{"compound": "rhombohedral Cu₄P₁₀Sn", "space_group": "R3m, No. 160", "system": "conduction-band electrons", "method": "r2SCAN + SOC", "remark": "The undoped crystal's own electrons and holes change the coefficient by 10 μV/K or more up to 10¹⁹ per cm³ at 900 K, and the second set's often at heavier doping and lower temperature too. Those values hang on the gap, and on giving electrons and holes the same relaxation time. r2SCAN usually makes a gap too narrow. HSE06 gives these bands a gap of 1.04 eV", "thermoelectric power (TEP) at 300 K with doping of 1e+18 per cubic centimetre [uV/K]": -319, "thermoelectric power (TEP) at 300 K with doping of 1e+19 per cubic centimetre [uV/K]": -164, "thermoelectric power (TEP) at 300 K with doping of 1e+20 per cubic centimetre [uV/K]": -88, "thermoelectric power (TEP) at 300 K with doping of 1e+21 per cubic centimetre [uV/K]": -37}
{"compound": "tetragonal BiCoO₆Sb", "space_group": "P4₂nm, No. 102", "method": "HSE06", "calculated minimum direct band gap [eV]": 0.49}
{"compound": "orthorhombic Al₂Ru", "space_group": "Fddd, No. 70", "method": "HSE06", "high-frequency dielectric constant": 17.9, "refraction index": 4.23, "optical anisotropy Δn": 0.551, "reflectance R (hν < Eg)": 0.382, "high-frequency polarizability α∞ [Å³ per formula unit]": 8.36}
{"compound": "(110) orthorhombic Au₃La₃Pd₂ surface", "space_group": "Cmcm, No. 63", "system": "7.7 Å thin film", "method": "r2SCAN", "mean nearest-neighbor separation [Å]": 2.783, "separation of the film's two opposite outermost atomic planes [Å]": 6.508, "smallest interatomic separation [Å]": 2.593}
{"compound": "monoclinic C₂MgN₂S₂", "space_group": "P2₁/c, No. 14", "method": "HSE12s", "calculated band gap [eV]": 4.43}
{"compound": "rhombohedral Bi₆InMg₈", "space_group": "R3̄, No. 148", "method": "r2SCAN+rVV10", "single-crystal elastic constant C11 [GPa]": 62.3, "single-crystal elastic constant C12 [GPa]": 37.3, "single-crystal elastic constant C13 [GPa]": 24.9, "single-crystal elastic constant C33 [GPa]": 67.1, "single-crystal elastic constant C44 [GPa]": 17.7, "single-crystal elastic constant C14 [GPa]": -0.2}
{"compound": "BaTe₃(001) [P4̄2₁m] grown on Pb₂ZrTiO₆(110) [I4mm] [perovskite (100)]", "method": "r2SCAN+rVV10", "work of separation per unit area [J m⁻²]": 0.310, "minimum atom–atom distance between film and substrate [Å]": 3.18, "interface dipole potential [eV]": -0.668}
{"compound": "tetragonal PPd₈", "space_group": "I4/mmm, No. 139", "method": "r2SCAN", "maximum ρλ over the transport axes [×10⁻¹⁶ Ω m²]": 8.68}
{"compound": "orthorhombic IrNbSe₄", "space_group": "Pmn2₁, No. 31", "method": "r2SCAN+rVV10", "shear modulus μ [GPa]": 22.8, "elastic modulus (E) [GPa]": 58.6, "Poisson ratio": 0.28, "ρ_calc [g/cc]": 7.61, "K [GPa]": 35.2, "universal anisotropy index (5G_V/GR + KV/KR − 6)": 7.7}
{"compound": "tetragonal BaGe₃Mg₄", "space_group": "P4/mmm, No. 123", "method": "r2SCAN", "solar absorptance at zero transmittance [%]": 54, "visible transmittance T_vis at a film thickness of 10 nm [%]": 19, "width of the photon-energy range with hyperbolic dispersion [eV]": 0.00, "average interband ε₂ between 800 and 2500 nm": 5.2}
{"compound": "tetragonal Cu₂Ni₅Ti", "space_group": "I4/mmm, No. 139", "system": "(001) biaxial strain, ε = +0.8%", "method": "PBEsol", "calculated band gap [eV]": 0.00}
{"compound": "filled skutterudite Ru₄Sb₁₂Sr", "system": "neutral Sr vacancy, Sr-rich conditions", "method": "r2SCAN", "defect formation enthalpy ΔHf [eV]": 3.79}
{"compound": "tetragonal CrCu₄S₄", "space_group": "I4̄2m, No. 121", "method": "r2SCAN", "shear modulus μ [GPa]": 32.3, "elastic modulus (E) [GPa]": 85.6, "Poisson ratio": 0.33, "ρ_calc [g/cc]": 4.76, "K [GPa]": 81.5, "universal anisotropy index (5G_V/GR + KV/KR − 6)": 0.46}
{"compound": "AgGaS2", "space_group": "I-42d", "system": "on the lattice of AgGaSe2", "method": "GLLB-SC", "average electron effective mass [mₑ]": 0.16}
{"compound": "monoclinic F₈Sn₂Zr", "space_group": "C2/m, No. 12", "method": "HSE06", "calculated minimum direct band gap [eV]": 5.24, "calculated Eg (with SOC) [eV]": 4.85, "calculated spin-orbit-corrected direct band-gap energy [eV]": 5.21}
{"compound": "orthorhombic CaGa", "space_group": "Cmcm, No. 63", "method": "optB88-vdW", "ΔEf [eV atom⁻¹]": -0.55}